Dy₂O₆S (C2/c) | r2SCAN meta-GGA | Cv (T = 50 K) 28.8 J/(mol K) | Cv (T = 100 K) 71.1 J/(mol K) | Cv (T = 200 K) 125.1 J/(mol K) | Cv (T = 298 K) 156.6 J/(mol K) | Cv (T = 600 K) 198.9 J/(mol K) | Cv (T = 1000 K) 214.2 J/(mol K)